When a sheet of CuSnO2 [P4mm] (1 layer) is calculated with r²SCAN+D3(BJ), the cleavage energy is 0.3 J/m².
When a sheet of 24H-CdI2 [P3m1] (4 layers) is calculated with PBE+D3(BJ), the cleavage energy is 0.2 J/m².